DFT results

calcium rhodium iridium boride (Ca2Rh3Ir3B4) (P2/m) | r2SCAN meta-GGA | plasma frequency 3.89 eV | √⟨v_F²⟩ 6.67 ×10⁵ m/s | resistivity–mean free path product (ρλ) 22.5 ×10⁻¹⁶ Ω m² | smallest principal plasma frequency 3.72 eV | maximum plasma energy ħω_p 4.16 eV | product of bulk resistivity and mean free path (ρ_0λ) along the optimal axis 19.3 ×10⁻¹⁶ Ω m²
C3Si3Ti4W2 (C2/c) | r2SCAN meta-GGA | plasma frequency 3.36 eV | √⟨v_F²⟩ 3.42 ×10⁵ m/s | resistivity–mean free path product (ρλ) 16.4 ×10⁻¹⁶ Ω m² | smallest principal plasma frequency 2.49 eV | maximum plasma energy ħω_p 3.77 eV | product of bulk resistivity and mean free path (ρ_0λ) along the optimal axis 13.5 ×10⁻¹⁶ Ω m²
thallium neptunium plutonium sulfide (Tl2Np2PuS6) (C2/m) | r2SCAN+rVV10 | plasma frequency 0.74 eV | √⟨v_F²⟩ 1.60 ×10⁵ m/s | resistivity–mean free path product (ρλ) 156 ×10⁻¹⁶ Ω m² | smallest principal plasma frequency 0.02 eV | maximum plasma energy ħω_p 0.97 eV | product of bulk resistivity and mean free path (ρ_0λ) along the optimal axis 93.3 ×10⁻¹⁶ Ω m²
Ba-Cu-Ag compound Ba2CuAg (Pmc21) | r2SCAN meta-GGA | plasma frequency 2.39 eV | √⟨v_F²⟩ 3.43 ×10⁵ m/s | resistivity–mean free path product (ρλ) 31.6 ×10⁻¹⁶ Ω m² | smallest principal plasma frequency 2.16 eV | maximum plasma energy ħω_p 2.64 eV | product of bulk resistivity and mean free path (ρ_0λ) along the optimal axis 27.1 ×10⁻¹⁶ Ω m²
La-Al compound La16Al13 (P-62m) | r2SCAN meta-GGA | plasma frequency 1.20 eV | √⟨v_F²⟩ 1.50 ×10⁵ m/s | resistivity–mean free path product (ρλ) 55.8 ×10⁻¹⁶ Ω m² | smallest principal plasma frequency 1.14 eV | maximum plasma energy ħω_p 1.32 eV | product of bulk resistivity and mean free path (ρ_0λ) along the optimal axis 47.1 ×10⁻¹⁶ Ω m²
Ni3ZnB (P63/mmc) | r2SCAN meta-GGA | plasma frequency 4.40 eV | √⟨v_F²⟩ 3.72 ×10⁵ m/s | resistivity–mean free path product (ρλ) 10.1 ×10⁻¹⁶ Ω m² | smallest principal plasma frequency 3.75 eV | maximum plasma energy ħω_p 5.48 eV | product of bulk resistivity and mean free path (ρ_0λ) along the optimal axis 7.07 ×10⁻¹⁶ Ω m²
Sc-Ag-Ga compound ScAgGa6 (Cmmm) | r2SCAN meta-GGA | plasma frequency 6.19 eV | √⟨v_F²⟩ 8.40 ×10⁵ m/s | resistivity–mean free path product (ρλ) 11.8 ×10⁻¹⁶ Ω m² | smallest principal plasma frequency 5.47 eV | maximum plasma energy ħω_p 6.71 eV | product of bulk resistivity and mean free path (ρ_0λ) along the optimal axis 10.5 ×10⁻¹⁶ Ω m²
Nb-Mo-Pd compound Nb2MoPd (P4/mmm) | r2SCAN meta-GGA | plasma frequency 5.41 eV | √⟨v_F²⟩ 4.58 ×10⁵ m/s | resistivity–mean free path product (ρλ) 8.33 ×10⁻¹⁶ Ω m² | smallest principal plasma frequency 5.04 eV | maximum plasma energy ħω_p 6.08 eV | product of bulk resistivity and mean free path (ρ_0λ) along the optimal axis 7.04 ×10⁻¹⁶ Ω m²
Ca-Au-Al compound CaAu2Al3 (C2/m) | r2SCAN meta-GGA | plasma frequency 4.88 eV | √⟨v_F²⟩ 6.97 ×10⁵ m/s | resistivity–mean free path product (ρλ) 15.0 ×10⁻¹⁶ Ω m² | smallest principal plasma frequency 3.90 eV | maximum plasma energy ħω_p 5.80 eV | product of bulk resistivity and mean free path (ρ_0λ) along the optimal axis 11.3 ×10⁻¹⁶ Ω m²
calcium nickel iridium phosphide (Ca2Ni3IrP4) (P-4m2) | r2SCAN meta-GGA | plasma frequency 2.94 eV | √⟨v_F²⟩ 3.45 ×10⁵ m/s | resistivity–mean free path product (ρλ) 25.4 ×10⁻¹⁶ Ω m² | smallest principal plasma frequency 2.88 eV | maximum plasma energy ħω_p 2.97 eV | product of bulk resistivity and mean free path (ρ_0λ) along the optimal axis 24.3 ×10⁻¹⁶ Ω m²
Ba-Ag-Au-Ga compound Ba2AgAu3Ga4 (P-4m2) | r2SCAN meta-GGA | plasma frequency 4.21 eV | √⟨v_F²⟩ 5.26 ×10⁵ m/s | resistivity–mean free path product (ρλ) 16.0 ×10⁻¹⁶ Ω m² | smallest principal plasma frequency 3.50 eV | maximum plasma energy ħω_p 4.52 eV | product of bulk resistivity and mean free path (ρ_0λ) along the optimal axis 12.9 ×10⁻¹⁶ Ω m²
Mn-Pd-Pt compound Mn2Pd5Pt2 (P-1) | r2SCAN meta-GGA | plasma frequency 3.43 eV | √⟨v_F²⟩ 2.85 ×10⁵ m/s | resistivity–mean free path product (ρλ) 14.2 ×10⁻¹⁶ Ω m² | smallest principal plasma frequency 2.98 eV | maximum plasma energy ħω_p 3.89 eV | product of bulk resistivity and mean free path (ρ_0λ) along the optimal axis 11.8 ×10⁻¹⁶ Ω m²
Ti-Zn-Ga compound Ti5Zn4Ga (P4/mmm) | r2SCAN meta-GGA | plasma frequency 4.31 eV | √⟨v_F²⟩ 4.90 ×10⁵ m/s | resistivity–mean free path product (ρλ) 13.6 ×10⁻¹⁶ Ω m² | smallest principal plasma frequency 2.96 eV | maximum plasma energy ħω_p 4.84 eV | product of bulk resistivity and mean free path (ρ_0λ) along the optimal axis 10.8 ×10⁻¹⁶ Ω m²
Sc-Cu-Zn compound Sc3Cu7Zn2 (R-3m) | r2SCAN meta-GGA | plasma frequency 4.41 eV | √⟨v_F²⟩ 4.22 ×10⁵ m/s | resistivity–mean free path product (ρλ) 11.4 ×10⁻¹⁶ Ω m² | smallest principal plasma frequency 4.32 eV | maximum plasma energy ħω_p 4.45 eV | product of bulk resistivity and mean free path (ρ_0λ) along the optimal axis 10.7 ×10⁻¹⁶ Ω m²
Mg-Pd-In compound MgPdIn4 (I4/mcm) | r2SCAN meta-GGA | plasma frequency 5.32 eV | √⟨v_F²⟩ 8.23 ×10⁵ m/s | resistivity–mean free path product (ρλ) 15.6 ×10⁻¹⁶ Ω m² | smallest principal plasma frequency 4.46 eV | maximum plasma energy ħω_p 6.72 eV | product of bulk resistivity and mean free path (ρ_0λ) along the optimal axis 10.8 ×10⁻¹⁶ Ω m²
LaSc2Cu (P4/mmm) | r2SCAN meta-GGA | plasma frequency 4.27 eV | √⟨v_F²⟩ 3.72 ×10⁵ m/s | resistivity–mean free path product (ρλ) 10.7 ×10⁻¹⁶ Ω m² | smallest principal plasma frequency 2.88 eV | maximum plasma energy ħω_p 4.82 eV | product of bulk resistivity and mean free path (ρ_0λ) along the optimal axis 8.66 ×10⁻¹⁶ Ω m²